First-principles data

According to r²SCAN+rVV10, V2GaC(0001) on an InGaZnO4(11-20) substrate has a shortest film–substrate distance of 1.92 Å and a dipole-induced potential shift at the interface of 0.95 eV.
At the r²SCAN+rVV10 level, Ir4Si5(100) on a Sr3SiO5(101) substrate shows a shortest film–substrate distance of 1.66 Å and a dipole-induced potential shift at the interface of 2.41 eV.
According to r²SCAN+rVV10, Cmcm NiB(010) on P212121 As2O5(100) has a shortest film–substrate distance of 1.86 Å and a dipole-induced potential shift at the interface of -1.24 eV.
According to r²SCAN+rVV10, Co2Al9(101) on a MoSe2(0001) substrate has a shortest film–substrate distance of 2.29 Å and a dipole-induced potential shift at the interface of -0.22 eV.
According to r²SCAN+rVV10, P4/nmm CuMnAs(110) on P63mc AlN(0001)A has a shortest film–substrate distance of 1.87 Å and a dipole-induced potential shift at the interface of -0.491 eV.
According to r²SCAN+rVV10, P6/mmm BaAg5(10-10) on Fm-3m MgO(100) has a shortest film–substrate distance of 2.49 Å and a dipole-induced potential shift at the interface of 0.853 eV.
According to r²SCAN+rVV10, VB(001) on a NiFe2O4(100) [spinel (110)] substrate has a shortest film–substrate distance of 1.74 Å.
At the r²SCAN+rVV10 level, R-3m Bi4Se3(0001) on P63mc ZnS(0001)A [4H polytype] shows a shortest film–substrate distance of 2.46 Å and a dipole-induced potential shift at the interface of 0.38 eV.
According to r²SCAN+rVV10, TiSi2(010) (Cmcm) on a PbS(110) substrate has a shortest film–substrate distance of 2.36 Å.
At the r²SCAN+rVV10 level, PrMg2(100) on a ZnSe(100) substrate shows a shortest film–substrate distance of 2.54 Å and a dipole-induced potential shift at the interface of -0.94 eV.
According to r²SCAN+rVV10, NbRu(111) on an AlGaN2(100) [wurtzite (11-20)] substrate has a shortest film–substrate distance of 2.04 Å and a dipole-induced potential shift at the interface of 0.115 eV.
At the r²SCAN+rVV10 level, Pm-3m LaMg(100) on P42/mnm GeO2(100) shows a shortest film–substrate distance of 2.03 Å and a dipole-induced potential shift at the interface of -3.33 eV.
According to r²SCAN+rVV10, HoAs(100) on a CaS(100) substrate has a shortest film–substrate distance of 2.85 Å and a dipole-induced potential shift at the interface of 0.922 eV.
At the r²SCAN+rVV10 level, TiC(100) on a Rh2S3(100) substrate shows a shortest film–substrate distance of 1.78 Å and a dipole-induced potential shift at the interface of -0.340 eV.
According to r²SCAN+rVV10, Pm-3m RuAl(100) on Fd-3m Si(100) has a shortest film–substrate distance of 2.31 Å and a dipole-induced potential shift at the interface of -0.24 eV.
According to r²SCAN+rVV10, tetragonal MoO2(101) on a Bi2GeTe4(0001) substrate has a shortest film–substrate distance of 2.83 Å.